According to HSE06, a Si vacancy in BaN2O2Si2 (Pbcn) has a trap level Et − Ev (+1/0) of 1.65 eV, a trap depth Ec − Et (+1/0) of 2.78 eV, a trap level Et − Ev (0/-1) of 2.87 eV, a trap depth Ec − Et (0/-1) of 1.57 eV, a trap level Et − Ev (-1/-2) of 3.02 eV and a trap depth Ec − Et (-1/-2) of 1.41 eV.

According to r²SCAN, B substituting for Al in amorphous O-Al (40 at.% Al, balance O) (average over sites) (remark: the same calculation in HSE06 failed its lab check; a learned potential made the glass) has a trap level Et − Ev (+1/0) of -0.04 eV and a trap level Et − Ev (0/-1) of 4.98 eV.

According to r2SCAN with HSE06 band edges, Sn substituting for Bi in Bi2O5Si (Cmc21) (remark: further charges may be stable) has a trap level Et − Ev (+1/-1) of 2.24 eV and a trap depth Ec − Et (+1/-1) of 1.79 eV.

At the r2SCAN with HSE06 band edges level, a W interstitial in N3ScW (P21/m) (remark: further charges may be stable) shows a trap level Et − Ev (+4/+3) of 1.46 eV and a trap depth Ec − Et (+4/+3) of 1.12 eV.

At the HSE06 level, C substituting for Ge in amorphous O-Ge (33.3 at.% Ge, balance O) (average over sites) (remark: this method failed its lab check; a learned potential made the glass; often metastable) shows a trap level Et − Ev (0/-1) of 5.54 eV and a trap depth Ec − Et (0/-1) of -0.30 eV.

According to HSE06, F substituting for S in Ag2CdS2Se2Si (C2) has a trap level Et − Ev (+1/-1) of 1.42 eV and a trap depth Ec − Et (+1/-1) of 0.30 eV.

At the r2SCAN with HSE06 band edges level, a W interstitial in Mg3N4W (Pmn21) shows a trap level Et − Ev (+5/+4) of 0.53 eV, a trap depth Ec − Et (+5/+4) of 4.30 eV, a trap level Et − Ev (+3/+2) of 2.15 eV and a trap depth Ec − Et (+3/+2) of 2.68 eV.

At the r²SCAN level, a defect pair of W substituting for In and Mg substituting for Zn in GaInO4Zn (P2/m) (long-range-ordered alloy) shows a trap level Et − Ev (+2/+1) of 1.79 eV.

According to r2SCAN with HSE06 band edges, interstitial Zr in La4Zr3O12 (P1) has a trap level Et − Ev (+4/+3) of 3.63 eV, a trap depth Ec − Et (+4/+3) of 1.84 eV, a trap level Et − Ev (+3/+2) of 3.92 eV, a trap depth Ec − Et (+3/+2) of 1.55 eV, a trap level Et − Ev (+2/+1) of 3.97 eV and a trap depth Ec − Et (+2/+1) of 1.50 eV.

At the r2SCAN with HSE06 band edges level, Si substituting for Al in Ag2AlInO4 (P-3m1) (remark: further charges may be stable) shows a trap level Et − Ev (+1/0) of 1.99 eV and a trap depth Ec − Et (+1/0) of 0.06 eV.

According to HSE06, N substituting for S in CuPdS3Sb (P212121) (4a position with (x, y, z) = (0.22, 0.13, 0.91)) has a trap level Et − Ev (0/-1) of 0.03 eV and a trap depth Ec − Et (0/-1) of 1.32 eV.

At the DD-RSH-CAM level, Sb substituting for Ge in ilmenite-type GeO3Zn (R-3) (remark: further charges may be stable) shows a trap level Et − Ev (+1/0) of 5.82 eV and a trap depth Ec − Et (+1/0) of 0.02 eV.

According to HSE06, Nb on Te's site in Na2Te2O5 (C2/c) (site 8f at 0.06 0.5 0.18) has a trap level Et − Ev (+1/0) of 2.17 eV, a trap depth Ec − Et (+1/0) of 1.91 eV, a trap level Et − Ev (0/-1) of 2.42 eV and a trap depth Ec − Et (0/-1) of 1.67 eV.

According to r2SCAN with HSE06 band edges, a B vacancy in B13C2Li (Imma) (Wyckoff position 4e at (0, 0.25, 0.86)) (remark: further charges may be stable) has a trap level Et − Ev (+1/0) of 0.65 eV, a trap depth Ec − Et (+1/0) of 2.74 eV, a trap level Et − Ev (0/-1) of 1.03 eV and a trap depth Ec − Et (0/-1) of 2.36 eV.

According to r2SCAN with HSE06 band edges, Al substituting for Mg in L-FMg2N has a trap level Et − Ev (+1/0) of 3.56 eV and a trap depth Ec − Et (+1/0) of 0.04 eV.

According to HSE06, an Al interstitial in chalcopyrite AlGaP2 has a trap level Et − Ev (+1/0) of 2.24 eV and a trap depth Ec − Et (+1/0) of 0.05 eV.

According to r2SCAN with HSE06 band edges, a W vacancy in BiCuO8W2 (P-1) has a trap level Et − Ev (-5/-6) of 1.29 eV and a trap depth Ec − Et (-5/-6) of 1.06 eV.

At the r2SCAN with HSE06 band edges level, O on As's site in CuAu-ordered GaAlAs2 (P-4m2) shows a trap level Et − Ev (+1/-1) of 1.07 eV and a trap depth Ec − Et (+1/-1) of 0.77 eV.

At the HSE06 level, S substituting for F in FO17Pr5Se3Si2 (P-1) (remark: further charges may be stable; 4f levels left out) shows a trap level Et − Ev (+3/+2) of 1.60 eV, a trap depth Ec − Et (+3/+2) of 3.99 eV, a trap level Et − Ev (+2/+1) of 2.02 eV, a trap depth Ec − Et (+2/+1) of 3.56 eV, a trap level Et − Ev (+1/-1) of 2.46 eV and a trap depth Ec − Et (+1/-1) of 3.12 eV.

At the HSE06 level, N substituting for O in barium tetragermanate-type BaO9Si4 (P321) (6g (0.11, 0.79, 0.33)) shows a trap level Et − Ev (+2/+1) of 1.15 eV, a trap depth Ec − Et (+2/+1) of 5.30 eV, a trap level Et − Ev (+1/0) of 1.25 eV, a trap depth Ec − Et (+1/0) of 5.20 eV, a trap level Et − Ev (0/-1) of 2.44 eV and a trap depth Ec − Et (0/-1) of 4.01 eV.

At the HSE06 level, a defect pair of a F interstitial and La substituting for Ca in fluorite CaF2 (remark: the host may rearrange around La_Ca–F_i(-1); the host may rearrange around La_Ca–F_i(-2)) shows a trap level Et − Ev (-1/-2) of 9.37 eV and a trap depth Ec − Et (-1/-2) of 0.08 eV.

At the r2SCAN with HSE06 band edges level, Mg substituting for Al in Al2GeO6Sr (C2/c) shows a trap level Et − Ev (+1/0) of 0.88 eV, a trap depth Ec − Et (+1/0) of 4.73 eV, a trap level Et − Ev (0/-1) of 1.08 eV and a trap depth Ec − Et (0/-1) of 4.54 eV.

At the r2SCAN+rVV10 with HSE06 band edges level, an I interstitial in BiITe (P21/m) (remark: further charges may be stable) shows a trap level Et − Ev (+1/-1) of 1.14 eV and a trap depth Ec − Et (+1/-1) of 0.59 eV.

At the r2SCAN+rVV10 with HSE06 band edges level, Mg substituting for In in Ag2AlInSe4 (I-4) shows a trap level Et − Ev (0/-1) of 0.09 eV and a trap depth Ec − Et (0/-1) of 1.52 eV.

At the r2SCAN+rVV10 with HSE06 band edges level, Se on the Tl site in DySe2Tl (R-3m) (remark: further charges may be stable; 4f levels left out) shows a trap level Et − Ev (0/-1) of 0.01 eV, a trap depth Ec − Et (0/-1) of 1.69 eV, a trap level Et − Ev (-1/-3) of 1.00 eV and a trap depth Ec − Et (-1/-3) of 0.70 eV.

According to DD-RSH-CAM, Ta on the Tb site in M-type O4TaTb (remark: 4f levels left out) has a trap level Et − Ev (+2/+1) of 4.42 eV, a trap depth Ec − Et (+2/+1) of 2.55 eV, a trap level Et − Ev (+1/0) of 5.60 eV and a trap depth Ec − Et (+1/0) of 1.37 eV.

At the DD-RSH-CAM level, Si on Ga's site in OsGa3 (P42/mnm) (site 8j at 0.35 0.35 0.27) shows a trap level Et − Ev (+1/0) of 0.93 eV and a trap depth Ec − Et (+1/0) of 0.01 eV.

According to HSE06, the Cu interstitial in H5PdRb3 (P4/mbm) (remark: further charges may be stable) has a trap level Et − Ev (+3/+1) of 0.50 eV, a trap depth Ec − Et (+3/+1) of 3.30 eV, a trap level Et − Ev (+1/0) of 3.00 eV, a trap depth Ec − Et (+1/0) of 0.80 eV, a trap level Et − Ev (0/-1) of 3.43 eV and a trap depth Ec − Et (0/-1) of 0.37 eV.

According to DD-RSH-CAM, the H interstitial in HfO4Ti (P2/c) has a trap level Et − Ev (+1/0) of 4.11 eV and a trap level Et − Ev (0/-1) of 5.27 eV.

At the HSE06 level, a Te vacancy in Ag2HgSeSiTe3 (Cm) (2a position with (x, y, z) = (0.32, 0, 0.79)) (remark: further charges may be stable) shows a trap level Et − Ev (+2/0) of 0.29 eV and a trap depth Ec − Et (+2/0) of 0.64 eV.

At the HSE06 level, O on the F site in BaC2Ca2F2O6 (Cmcm) shows a trap level Et − Ev (0/-1) of 2.42 eV and a trap depth Ec − Et (0/-1) of 4.36 eV.

According to HSE06, Li on Cd's site in Cd2Sn2AsP3 (C2) has a trap level Et − Ev (0/-1) of 0.02 eV and a trap depth Ec − Et (0/-1) of 0.94 eV.